When HfNbRh6 in P4/mmm, tetragonal is calculated with LDA, the mean density of states in a window of roughly ±0.4 eV centred on E_F is 0.775 states/eV per atom.

We ran r²SCAN with HSE06 band edges on the O(As) defect in CdSb-type ZnAs and found that its (-/+) CTL above the VBM is 0.27 eV and its (-/+) CTL below the CBM is 0.63 eV.

When Sn6SbTe3S2 in C2/m, monoclinic is calculated with r²SCAN+rVV10, the PDOS(E_F) of tin 5s orbitals per eV per atom of Sn is 0.14, the PDOS(E_F) of tin 5p orbitals per eV per atom of Sn is 0.16, the PDOS(E_F) of antimony 5s orbitals per eV per atom of Sb is 0.021, the PDOS(E_F) of antimony 5p orbitals per eV per atom of Sb is 0.67, the PDOS(E_F) of tellurium 5s orbitals per eV per atom of Te is 0.021 and the PDOS(E_F) of tellurium 5p orbitals per eV per atom of Te is 0.29.

We ran r2SCAN on GaRhF6 in P-421m, tetragonal and found that its net magnetization is 0.00 μB per atom.

When CuIrO4 in Cmmm is calculated with r2SCAN, the shear modulus of elasticity is 86.2 GPa, the elastic modulus is 227 GPa, the Poisson ratio is 0.32, the mass density is 8.66 g/cm^3, the inverse volume compressibility is 206 GPa and the universal elastic anisotropy index is 1.5.

We ran r2SCAN on UPt2 in Cmcm and found that its mass density is 17.7 g/cm^3.

When SrCa2BiN in P4/mmm, tetragonal is calculated with r²SCAN+rVV10, the rms atomic displacement of strontium per Cartesian direction at 298 K is 0.091 Å, the rms atomic displacement of calcium per Cartesian direction at 298 K is 0.104 Å, the rms atomic displacement of bismuth per Cartesian direction at 298 K is 0.093 Å and the rms atomic displacement of nitrogen per Cartesian direction at 298 K is 0.084 Å.

We ran r2SCAN on Sc2NiPd5 in Pbam, orthorhombic and found that its net magnetization is 0.09 μB per atom.

When Bi2AsSe in P2/c, monoclinic is calculated with r²SCAN+rVV10, the principal component of the electric field gradient at the arsenic site is 2.36 ×10²¹ V/m², the arsenic electric field gradient (EFG) asymmetry parameter is 1, the magnitude of the As quadrupole coupling constant is 17.7 MHz, the highest pure quadrupole resonance frequency of arsenic is 10.2 MHz, the principal component of the electric field gradient at the selenium site is -4.71 ×10²¹ V/m² and the selenium electric field gradient (EFG) asymmetry parameter is 0.67.

When BaCrS3 in Pnma is calculated with r2SCAN, the DOS at the Fermi level is 0.29 per eV per atom.

When wolframite-type ScTaO4 is calculated with r2SCAN, the highest phonon frequency ω_max is 835 cm⁻¹, the highest LO phonon frequency at Γ is 835 cm⁻¹, the phonon band centre is 380 cm⁻¹, the Debye temperature from the mean lattice vibrational frequency is 729 K, the width of the widest forbidden frequency range between phonon bands is 0 cm⁻¹ and the ZPVE is 70.7 meV per atom.

We ran r2SCAN on ordered LaBeGe0.5Si0.5 in P-6m2, hexagonal and found that its maximum on-site magnetic moment is 0.20 μ_B, its saturation magnetic polarisation J_s is 0.13 T and its unsigned degree of spin polarisation at E_F is 33 %.

We ran r²SCAN+U shifted to the HSE06 gap on LiAc4Ti3O12 in P-1, triclinic and found that its theoretical onset energy in excess of the band gap E_g is 0.22 eV, its direct absorption onset at α = 10 μm⁻¹ is 1.97 eV, its absorption coefficient at 589 nm from direct transitions is 15 per μm and its photovoltaic efficiency limit of a 0.5 μm film from direct optical transitions is 17.6 %.

When Mg3Al8 in C2/m, monoclinic is calculated with r2SCAN, the wavelength of the dip in reflectivity is 710 nm and the reflectance R(λ_dip) is 81 %.

When a cubic aluminum arsenide (110)/tetragonal cadmium tin phosphide (110) heterostructure is calculated with r²SCAN+rVV10 (remark: not checked against measurements), the valence band offset E_v(film) − E_v(substrate) is -0.27 eV and the conduction band offset E_c(film) − E_c(substrate) is 0.57 eV.

We ran r2SCAN on La2Pd4Zn3In in P-4m2, tetragonal and found that its 450 nm reflectance is 48 %, its 550 nm reflectance is 56 %, its 633 nm reflectance is 60 % and its 650 nm reflectance is 63 %.